ZrLu₂O₅ (Cmcm), F_O, at (0, 0.05, 0.62), Wyckoff 8f by r2SCAN with HSE06 band edges → number of unpaired spins in charge state +1 0.00, number of unpaired spins in charge state 0 1, number of unpaired spins in charge state -1 0.00
BaPdP₂O₈ (C2/m), Baᵢ by r2SCAN with HSE06 band edges (remark: further charges may be stable) → number of unpaired spins in charge state +2 0.00, number of unpaired spins in charge state +1 1, number of unpaired spins in charge state 0 2
GaInO₃ (R3̄), Oᵢ by r2SCAN with HSE06 band edges → number of unpaired spins in charge state +3 1, number of unpaired spins in charge state +2 0.00, number of unpaired spins in charge state +1 1, number of unpaired spins in charge state 0 0.00, number of unpaired spins in charge state -2 0.00
ilmenite-type magnesium metastannate, Mn_Sn by r2SCAN with HSE06 band edges → number of unpaired spins in charge state +2 1, number of unpaired spins in charge state +1 2, number of unpaired spins in charge state 0 3, number of unpaired spins in charge state -1 4
MgSiO3 (Pbca), Li on Mg's site, site 8c at 0.14 0.12 0.51 by r2SCAN with HSE06 band edges (remark: further charges may be stable) → number of unpaired spins in charge state 0 1, number of unpaired spins in charge state -1 0.00
InSbO4 (P21/c), O vacancy, site 4e at 0.17 0.17 0.37 by r2SCAN with HSE06 band edges (remark: further charges may be stable) → number of unpaired spins in charge state +2 0.00, number of unpaired spins in charge state +1 1, number of unpaired spins in charge state 0 0.00
CaGa2S4 (Fddd), Mg on Ga's site, site 32h at 0.09 0.3 0.25 by r2SCAN with HSE06 band edges (remark: further charges may be stable) → number of unpaired spins in charge state 0 1, number of unpaired spins in charge state -1 0.00
BaTeS₃ (Pnma), P_S, 8d site (0.12, 0.51, 0.84) by r2SCAN+rVV10 with HSE06 band edges → number of unpaired spins in charge state +3 0.00, number of unpaired spins in charge state +2 1, number of unpaired spins in charge state +1 0.00, number of unpaired spins in charge state 0 1, number of unpaired spins in charge state -1 0.00